| Crystal | Symmetry | Theory | Result |
|---|---|---|---|
| InGa₃Se₄Te₂ | No. 8 | DFT (PBEsol) | cell volume (20 atoms) 555.8 Å³ |
| Pt₄SeS₇ | No. 156 | PBE+D3(BJ) | unit cell volume 211.7 Å³; number of atoms in the cell 12; volume per atom 17.64 Å³ |
| CaScMg4Cu4 | P-1 | DFT (PBEsol) | unit-cell volume (10 atoms) 194.9 Å³ |
| GeSi₅ | No. 21 | r2SCAN meta-GGA | conventional cell volume 491.8 Å³; number of formula units Z 4; volume per atom 20.49 Å³ |
| Na3F2Cl | C2/c | r2SCAN meta-GGA | unit cell volume 376.4 Å³; number of atoms in the cell 24 |
| Sr2CaPbSe4 | P2/m | r2SCAN meta-GGA | volume of the unit cell 236.2 Å³; number of atoms in the cell 8 |
| CuGaTeS | No. 9 | HSEsol | cell volume V 354.2 Å³; number of formula units Z 4 |
| NdMnO₃ (neodymium manganite) | No. 62 | HSE06 hybrid DFT | cell volume 240.8 Å³; number of formula units Z 4 |
| CsYTe₂ | No. 166 | r2SCAN meta-GGA | volume of the conventional unit cell (hexagonal axes) 477.6 Å³; number of formula units Z 3 |
| Pb3Sn2CdS6 | C2/m | r2SCAN meta-GGA | cell volume V (Z = 2) 602.5 Å³ |
| Hf₃Zr₂S₈Te₂ | No. 8 | r²SCAN+D3(BJ) | volume of the unit cell 744.4 Å³; number of atoms in the cell 30; volume per atom 24.81 Å³ |
| CsAu₂Te | No. 166 | r²SCAN+rVV10 | volume of the conventional unit cell (hexagonal axes) 864.5 Å³; number of formula units Z 6 |
| CdClF | P4/nmm | r²SCAN+rVV10 | conventional cell volume (Z = 2) 98.58 Å³ |
| RuTi₂NbN₄ | No. 160 | DFT (PBEsol) | unit cell volume (hexagonal axes, Z = 3) 234.5 Å³ |
| Zn₂HfSiO₆ | No. 146 | HSE06 hybrid DFT | unit cell volume (hexagonal axes) 298.8 Å³; number of atoms in the cell 30 |
| Sr₂Ca₂Bi₂S | No. 139 | DFT (PBEsol) | cell volume (Z = 2) 462.3 Å³; volume per atom 33.02 Å³ |